Calculated properties

compound & symmetry & method & result \\
\hline
La6SbAs2Te3 & No. 12 & r2SCAN+rVV10 & N(E_F) with SOC 0.42 per eV per atom \\
Ta5Mo4Au & P4/mmm & r2SCAN & N(E_F) with SOC 0.84 per eV per atom \\
BiSn3S6 & P21/m & r2SCAN+rVV10 & N(E_F) with SOC 0.24 per eV per atom \\
Y3CaSr4Te8 & No. 166 & r2SCAN+rVV10 & N(E_F) with SOC 0.40 per eV per atom \\
AuBaAs2 & No. 63 & r2SCAN+rVV10 & N(E_F) with SOC 0.36 per eV per atom \\
SnAl3Pd4La2 & No. 115 & r2SCAN & N(E_F) with SOC 0.61 per eV per atom \\
Au5Rb2Cs5 & No. 12 & r2SCAN & N(E_F) with SOC 0.64 per eV per atom \\
Mg16IrAl12 & Cm & r2SCAN & N(E_F) with SOC 0.34 per eV per atom; cohesive energy including spin-orbit coupling 2.73 eV per atom \\
IrSn2 & Fm-3m & r2SCAN & N(E_F) with SOC 0.42 per eV per atom \\
Ga2IrRuSr & No. 119 & r2SCAN & N(E_F) with SOC 0.62 per eV per atom \\
Sn3AlZr2 & No. 38 & r2SCAN & N(E_F) with SOC 0.29 per eV per atom \\
Zn6PtNiSr2 & No. 225 & r2SCAN & N(E_F) with SOC 0.31 per eV per atom \\
Hf3Zr3FeBi2 & P-62m & r2SCAN & N(E_F) with SOC 0.53 per eV per atom \\
In12PtSc4 & No. 229 & r2SCAN & N(E_F) with SOC 0.28 per eV per atom \\
IrFe2Ti & No. 123 & r2SCAN & N(E_F) with SOC 0.42 per eV per atom; cohesive energy including spin-orbit coupling 5.43 eV per atom \\
Zn3AuLa2 & No. 25 & r2SCAN & N(E_F) with SOC 0.80 per eV per atom \\
Ir2ZnGa2 & P4/mbm & r2SCAN & N(E_F) with SOC 0.28 per eV per atom \\
In2Cu9Hf & No. 166 & r2SCAN & N(E_F) with SOC 0.50 per eV per atom \\
Y4SbSe3 & No. 65 & r2SCAN+rVV10 & N(E_F) with SOC 0.42 per eV per atom \\
Sn4Co6B & No. 194 & r2SCAN & N(E_F) with SOC 0.37 per eV per atom \\
PbAg2Cs3Cl9 & No. 164 & r2SCAN+rVV10 & N(E_F) with SOC 0.31 per eV per atom \\
Fe2IrPt6 & Fmmm & r2SCAN & N(E_F) with SOC 0.66 per eV per atom; cohesive energy including spin-orbit coupling 5.37 eV per atom \\
VIr2Pt & P4/mmm & r2SCAN & N(E_F) with SOC 0.69 per eV per atom; cohesive energy including spin-orbit coupling 6.12 eV per atom \\
TmAu3 & Pmmn & r2SCAN & N(E_F) with SOC 0.33 per eV per atom \\
Pa2TlCl8 & No. 2 & r2SCAN+rVV10 & N(E_F) with SOC 0.42 per eV per atom \\
Ni2LaSb2 & No. 12 & r2SCAN & N(E_F) with SOC 0.45 per eV per atom \\
La3As2Te & No. 164 & r2SCAN+rVV10 & N(E_F) with SOC 0.28 per eV per atom \\
NbTa4GeB2 & No. 140 & r2SCAN & N(E_F) with SOC 0.28 per eV per atom \\
HfTiAsP & P-3m1 & r2SCAN & N(E_F) with SOC 0.29 per eV per atom \\
IrHfBiO6 & No. 163 & r2SCAN & N(E_F) with SOC 0.21 per eV per atom \\
Al2W3GeSi3 & No. 5 & r2SCAN & N(E_F) with SOC 0.39 per eV per atom \\
PtIrCr & No. 107 & r2SCAN & N(E_F) with SOC 0.56 per eV per atom; cohesive energy including spin-orbit coupling 5.28 eV per atom \\